Simulation summary

When K3In(AsO4)2 [C2/m] is calculated with DFT (r2SCAN), the mean Bader effective charge QB of K is 0.87 e, the mean Bader effective charge QB of In is 2.09 e, the mean Bader effective charge QB of As is 2.79 e and the mean Bader effective charge QB of O is -1.28 e.
We ran DFT (r2SCAN) on quaternary Heusler CrFeCoGa [F-43m] and found that its mean Bader effective charge QB of Cr is 0.64 e, its mean Bader effective charge QB of Fe is -0.29 e, its mean Bader effective charge QB of Co is -0.36 e and its mean Bader effective charge QB of Ga is 0.02 e.
We ran DFT (r2SCAN) on NiGe3P4 [I-42m] and found that its mean Bader effective charge QB of Ni is 0.05 e, its mean Bader effective charge QB of Ge is 0.68 e and its mean Bader effective charge QB of P is -0.52 e.
When Sr2VMoO6 [Pmmm] is calculated with r2SCAN+U, the mean Bader effective charge QB of Sr is 1.64 e, the mean Bader effective charge QB of V is 2.11 e, the mean Bader effective charge QB of Mo is 2.47 e and the mean Bader effective charge QB of O is -1.31 e.
When Cs2KUTe4 [P2/m] is calculated with r2SCAN+rVV10, the mean Bader effective charge QB of Cs is 0.76 e, the mean Bader effective charge QB of K is 0.78 e, the mean Bader effective charge QB of U is 1.79 e and the mean Bader effective charge QB of Te is -1.02 e.
We ran DFT (r2SCAN) on CuCoZrS4 [Imma] and found that its mean Bader effective charge QB of Cu is 0.62 e, its mean Bader effective charge QB of Co is 0.85 e, its mean Bader effective charge QB of Zr is 2.18 e and its mean Bader effective charge QB of S is -0.91 e.
We ran DFT (r2SCAN) on Rh4Zn3Ga [P4/mmm] and found that its mean Bader effective charge QB of Rh is -0.52 e, its mean Bader effective charge QB of Zn is 0.48 e and its mean Bader effective charge QB of Ga is 0.64 e.
When KLi2LaCl6 [R3] is calculated with r2SCAN+rVV10, the mean Bader effective charge QB of K is 0.87 e, the mean Bader effective charge QB of Li is 0.91 e, the mean Bader effective charge QB of La is 2.13 e and the mean Bader effective charge QB of Cl is -0.80 e.
We ran DFT (r2SCAN) on Ag6CuSe4 [I-42m] and found that its mean Bader effective charge QB of Ag is 0.33 e, its mean Bader effective charge QB of Cu is 0.40 e and its mean Bader effective charge QB of Se is -0.60 e.
When RbTl2IrBr6 [Pmmn] is calculated with r2SCAN+rVV10, the mean Bader effective charge QB of Rb is 0.87 e, the mean Bader effective charge QB of Tl is 0.70 e, the mean Bader effective charge QB of Ir is 0.73 e and the mean Bader effective charge QB of Br is -0.50 e.
We ran DFT (r2SCAN) on Ca2Ni3Sn [R-3m] and found that its mean Bader effective charge QB of Ca is 1.28 e, its mean Bader effective charge QB of Ni is -0.69 e and its mean Bader effective charge QB of Sn is -0.50 e.
When Ca2Ir2Si2B [C2/m] is calculated with DFT (r2SCAN), the mean Bader effective charge QB of Ca is 1.41 e, the mean Bader effective charge QB of Ir is -1.78 e, the mean Bader effective charge QB of Si is 0.34 e and the mean Bader effective charge QB of B is 0.08 e.